crystal  symmetry  case  theory  result
SrMg3SiN4  I41/a  Mg vacancy, site 16f at 0.02 0.41 0.56  r2SCAN with HSE06 band edges  zero phonon line (electron capture at charge -1) 2.53 eV; relaxation energy (electron capture at charge -1) 0.71 eV; mean phonon energy (electron capture at charge -1) 68 meV; lower bound on the Huang Rhys factor (electron capture at charge -1) 10.4; classical barrier to nonradiative capture (electron capture at charge -1) 1.18 eV; emission peak if radiative (electron capture at charge -1) 1.82 eV
Ir3Mo  P63/mmc  600 K  r²SCAN  cubic forces at classical thermal displacements percent of harmonic 19; four phonon percent of heat carrying phonons scattering 19; tunnelling percent of conductivity 3
ordered Na0.5Li0.5NbO2  P-3m1  300 K  r²SCAN  cubic forces at classical thermal displacements percent of harmonic 12; four phonon percent of heat carrying phonons scattering 12; tunnelling percent of conductivity 1
TiZrTe  Pnma  -  r²SCAN  bulk modulus 125 GPa